a learned potential, quasi-harmonic to first order, at constant pressure, on a structure that the potential relaxed and DFT didn't predicts that LuCd2 (P6/mmm) has a Cp at 300 K (MLIP) of 75.3 J/(mol K).
a learned potential, quasi-harmonic to first order, at constant pressure, on a structure that the potential relaxed and DFT didn't predicts that Ho2Yb7O10 (Cmcm) has a Cp at 300 K (MLIP) of 422 J/(mol K).
PET-OMat, quasi-harmonic to first order, at constant pressure (on a structure that the potential relaxed and DFT didn't) gives PrOs2B2 (Fddd) a Cp at 300 K (MLIP) of 102.5 J/(mol K).
a learned potential, quasi-harmonic to first order, at constant pressure, on a structure that the potential relaxed and DFT didn't gives Hf2Os3Al9 (Cmcm) a Cp at 300 K (MLIP) of 312 J/(mol K).